DFT results

Ni4TiGeO8 in R3m by HSE06 -> cell volume (hexagonal axes, 42 atoms) 433.0 Å³
RhCu$_3$F$_9$ in No. 9 by r2SCAN -> volume of the conventional unit cell (52 atoms) 653.1 Å³